DFT results

r2SCAN+rVV10 run on RbC6HO4Cl2·2H2O [P21/c] finished: volume of the unit cell (Z = 4) = 940.0 Å³
HISS run on MgZr2Rh intermetallic [P4mm] finished: volume of the conventional unit cell = 78.21 Å³, number of atoms in the cell = 4
PET-OMat-S (machine-learned potential) run on IrSiP [Pmn21] finished: volume of the unit cell (6 atoms) = 92.28 Å³, volume per atom = 15.38 Å³
MACE-MPA-0 (machine-learned potential) run on LiTiO3 [P4mm] finished: cell volume (Z = 1) = 59.75 Å³
PET-OMAD-S (machine-learned potential) run on Na8MgIn3Pb4 [P-6m2] finished: volume of the conventional unit cell (16 atoms) = 473.3 Å³
rev-vdW-DF2 run on ordered Sn0.5Ge0.5 [R-3m] finished: unit-cell volume (hexagonal axes, 12 atoms) = 369.4 Å³
r²SCAN run on TlSr(CO3)2 [C2/c] finished: unit cell volume (Z = 4) = 554.4 Å³
MACE-MPA-0 (machine-learned potential) run on Ba2PbSe4 [I4/mmm] finished: volume of the conventional unit cell (14 atoms) = 496.9 Å³
SevenNet-0+D3(BJ) (machine-learned potential) run on ScPb2NbO6 [Amm2] finished: volume of the conventional unit cell = 281.8 Å³, number of formula units Z = 2, volume per atom = 14.09 Å³
r²SCAN run on Ti6MoCu intermetallic [I4/mmm] finished: unit cell volume (Z = 2) = 259.2 Å³
MACE-MPA-0 (machine-learned potential) run on neodymium iridium boride NdIr3B2 [P6/mmm] finished: unit cell volume = 83.14 Å³, number of formula units Z = 1
PET-OMat-S (machine-learned potential) run on barium nickel gold arsenide Ba2NiAuAs2 [P-6m2] finished: unit cell volume = 159.5 Å³, number of formula units Z = 1
r2SCAN+rVV10 run on rubidium protactinium uranium sulfide Rb4Pa3US12 [Im-3m] finished: cell volume (Z = 2) = 1141 Å³
r²SCAN run on yttrium bismuth iridium oxide YBi2IrO8 [Cmmm] finished: unit cell volume = 338.4 Å³, number of formula units Z = 2
r²SCAN run on Co2Ni3Cu2Al7 intermetallic [Amm2] finished: volume of the unit cell = 332.7 Å³, number of atoms in the cell = 28
r2SCAN+rVV10 run on copper platinum sulfide CuPtS2 [P-4m2] finished: unit cell volume (Z = 20) = 1417 Å³
LDA run on In4Ga4P5As3 [P1] finished: unit-cell volume = 373.9 Å³, number of formula units Z = 1
WC run on SrLaPd6Au4 [Immm] finished: cell volume (Z = 2) = 458.8 Å³, volume per atom = 19.12 Å³
r²SCAN run on CeIrAl4 intermetallic [Cmcm] finished: unit-cell volume (24 atoms) = 452.9 Å³, volume per atom = 18.87 Å³
r²SCAN run on TiNi4H [Cmmm] finished: unit cell volume = 232.6 Å³, number of atoms in the cell = 24
optB88-vdW run on HfAu3 intermetallic [Pmmn] finished: volume of the unit cell = 146.6 Å³, number of formula units Z = 2
r2SCAN+rVV10 run on Ag2Pd3Zn intermetallic [P4/mmm] finished: unit-cell volume (6 atoms) = 90.58 Å³
revPBE run on calcium fluoride CaF2 [Fm-3m] finished: unit cell volume = 174.9 Å³, number of formula units Z = 4, volume per atom = 14.57 Å³
r²SCAN run on Ni2AuCuSn4 intermetallic [P312] finished: volume of the conventional unit cell = 448.7 Å³, number of atoms in the cell = 24, volume per atom = 18.70 Å³